First-principles data

According to r2SCAN, Cd2La2AsPO2 (No. 99) has an energy spacing of the two uppermost valence bands of 0.00 eV. At the SevenNet-l3i5 (machine-learned potential) level, PbLi2GeSe4 (No. 121) shows a formation energy from the elements of -0.73 eV atom⁻¹. According to r2SCAN, Pt4Y3Ge2 (No. 12) has a resistivity × MFP, worst axis of 29.9 ×10⁻¹⁶ Ω m². According to r2SCAN+SOC, RhNi2Fe (No. 139) has an orbital contribution to the Ni magnetic moment with spins oriented along the c axis of 0.049 Bohr magnetons and a local orbital moment on Ni for spin quantisation along the a axis of 0.041 Bohr magnetons. At the r2SCAN level, BiCu2Pd5Sr2 (No. 127) shows an interband ε_2 averaged over 800–2500 nm of 28. At the r2SCAN level, RbSrCO3F (No. 187) shows a slope of E_g versus pressure of 58.6 meV/GPa, a calculated dE_g/d ln V of -2.91 eV, a calculated rate of change of the minimum vertical gap with the natural logarithm of volume of -2.91 eV and a K of 49.5 GPa. According to r2SCAN+D3(BJ), Ta2CSe2 (No. 12) has a DOS near E_F (about ±0.4 eV) of 0.203 states/eV per atom and a highest Γ-point phonon frequency of the simulation cell of 623.8 cm^-1. According to r2SCAN, AlFe2Ho (No. 51) has a formation energy from the elements of -0.25 eV atom⁻¹.